formula  symmetry  system  theory  remark  formation energy [eV]
TiSiC2  P-4m2, #115  neutral hydrogen interstitial defect, supercell size: 32 atoms, reference: pure elements  MS-PBEl  doubtful: it includes the strain energy of another functional's geometry  0.90
Sc4C2SbTe  P-6m2, #187  neutral tellurium-on-scandium antisite defect (site 1 of 2), supercell size: 32 atoms, reference: pure elements  PBEsol  -  3.94
Ta2V2CN3  P3m1, #156  neutral hydrogen interstitial defect, supercell size: 32 atoms, reference: pure elements  PBEsol  -  -0.41
WMoS3Se  -  neutral S vacancy (site 3 of 3) in a sheet, 36-atom cell, from the pure elements  r2SCAN+SOC  doubtful: it includes the strain energy of another functional's geometry  3.10
Ba2AgCu  R3m, #160  neutral missing copper atom, supercell size: 28 atoms, reference: pure elements  PBEsol  -  0.30
W2Mo3AlN6  P3m1, #156  neutral tungsten-on-aluminum antisite defect, supercell size: 48 atoms, reference: pure elements  r2SCAN+SOC  -  2.70
TaW4  I4/m, #87  neutral missing tungsten atom, 25-atom supercell, Ta-rich conditions  SevenNet-l3i5 (machine-learned potential)  -  2.95
Ta5B6  Cmmm, #65  neutral missing boron atom, 4j site at (0, 0.46, 0.5), B-rich conditions  r2SCAN  -  0.95
CaAl2Si2  P6_3/mmc, #194  neutral missing calcium atom, supercell size: 30 atoms, reference: pure elements  r2SCAN+rVV10  -  3.31
MgSc2InN  P4/mmm  neutral H interstitial, 30-atom cell, from the pure elements  r2SCAN  -  0.23
Y3RhAl3Sn2  P31m, #157  neutral aluminum-on-yttrium antisite defect, supercell size: 27 atoms, reference: pure elements  r2SCAN  -  2.52
Al2B4N3P3  C222, #21  neutral missing nitrogen atom (next to 2 B), supercell size: 48 atoms, reference: pure elements  PBEsol  -  3.81
scheelite-type BaMoO4  I41/a  neutral O vacancy, O-rich  r2SCAN  -  5.26
In2SSeTe  -  neutral missing indium atom (5-fold site) in a sheet, supercell size: 35 atoms, reference: pure elements  HSE06  doubtful: it includes the strain energy of another functional's geometry  1.79
Fe2PtAl3  P4/mmm, #123  neutral missing aluminum atom (14-fold site), supercell size: 24 atoms, reference: pure elements  PBEsol  -  3.97
Ti4Co3Pd  R-3m, #166  neutral missing cobalt atom (14-fold site), supercell size: 32 atoms, reference: pure elements  PET-OMat-S (machine-learned potential)  -  1.07
Ba3Ti3O8  P-1, #2  neutral missing barium atom, Ba-rich chemical potentials, position 2i, (x, y, z) = (0.34, 0.33, 0.67)  r2SCAN+U  -  3.50
GaAl3PSb3  R3m  neutral Ga vacancy, 32-atom cell, from the pure elements  optB88-vdW  doubtful: it includes the strain energy of another functional's geometry  2.91
BaPt2InSn  P-1, #2  neutral tin-on-indium antisite defect, supercell size: 30 atoms, reference: pure elements  r2SCAN+SOC  doubtful: it includes the strain energy of another functional's geometry  -0.17
Ba2MgP2  Ibam  neutral Li interstitial, 30-atom cell, from the pure elements  r2SCAN  -  0.63
Ba3Rh7B2  C2/m, #12  neutral missing boron atom, supercell size: 36 atoms, reference: pure elements  r2SCAN  -  2.62
hexagonal BN  -  neutral missing nitrogen atom, N-rich  r2SCAN+rVV10  -  8.11
Sc8P3Te3S  R-3m  neutral Te-on-Sc antisite (5-fold site), 30-atom cell, from the pure elements  PBEsol  -  -0.58
MnPd3  P6_3/mmc, #194  neutral helium interstitial defect, 24-atom supercell, Pd-rich conditions  r2SCAN  -  3.51
Ag2Cu3Al8  Cmmm, #65  neutral missing aluminum atom (10-fold site), supercell size: 26 atoms, reference: pure elements  r2SCAN  -  1.33
CsMn(SCN)3  P21/c  neutral C vacancy, site 4e at 0.04 0.6 0.08, C-rich  r2SCAN  -  1.38
Ta3W4Mo2  P-3m1, #164  neutral molybdenum-on-tantalum antisite defect (next to 1 Mo, 3 Ta and 4 W), supercell size: 36 atoms, reference: pure elements  r2SCAN+rVV10+SOC  doubtful: it includes the strain energy of another functional's geometry  -0.05
Rh6CuAl5  C2/m, #12  neutral rhodium-on-aluminum antisite defect (site 1 of 3), supercell size: 36 atoms, reference: pure elements  MS1  doubtful: it includes the strain energy of another functional's geometry  3.45
HCuOF  P21/c  neutral O vacancy, 32-atom cell, from the pure elements  r2SCAN  -  3.69
Ca2BiSb  R3m  neutral Ca vacancy (site 2 of 2), 32-atom cell, from the pure elements  optB88-vdW  doubtful: it includes the strain energy of another functional's geometry  2.78
Bi2RuO6  C2/m, #12  neutral missing bismuth atom, Bi-rich chemical potentials, position 4i, (x, y, z) = (0.18, 0, 0.61)  r2SCAN  -  4.92
BaZnPF  P4/nmm, #129  neutral missing fluorine atom, F-rich  r2SCAN  -  5.78